GdCuF6 in R-3m, on the lattice of LaCuF6; HSE06+BSE (remark: doubtful); binding energy of the lowest direct exciton: 2.470 eV; energy of the lowest bright exciton: 2.446 eV
RbPS3 in Immm, neutral S vacancy (3-fold site), 40-atom cell; DFT-PBEsol; calculated widest gap near the Fermi level: 1.679 eV; calculated gap between filled and empty levels: 1.679 eV